Computed values

orthorhombic zinc monoarsenide, missing Zn atom | HSE06 (remark: further charges may be stable) | (0/-) level relative to the valence band maximum: 0.00 eV | (0/-) level's depth below the conduction band minimum: 0.90 eV | (-/2-) level relative to the valence band maximum: 0.03 eV | (-/2-) level's depth below the conduction band minimum: 0.87 eV
(001)-oriented LaPdAsO surface [No. 129], sites: 1 | RPA, on RPBE's structures | RPA adsorption energy of CO: -0.40 eV
(0001)-oriented trigonal potassium fluorogermanate surface, outermost layer K, subsurface 3 F, from the bulk band edges | r2SCAN | surface EA: 1.09 eV
Sr3Ga2O6 [No. 139] | r2SCAN | heat of formation: -2.65 eV atom⁻¹
Rb2Li2PuO4 [No. 12] | r2SCAN | E(VB) − E(VB−1) in the spin channel of the valence-band maximum: 0.02 eV
FeAg3F7 [No. 65], +1.8% shear deformation between [100] and [001] | PBEsol+DMFT | max. long-lived d moment (PM state): 4.818 Bohr magnetons | largest instantaneous d-shell moment m_inst: 4.835 Bohr magnetons
PtPd14Bi [No. 38], neutral missing Pd atom (site 6 of 7), relative to the pure elements, supercell of 32 atoms | r2SCAN+SOC (remark: doubtful: it includes the strain energy of another functional's geometry) | E_form: 0.66 eV
Ti5Ta [No. 189] | HSE06 | heat of formation: 0.06 eV atom⁻¹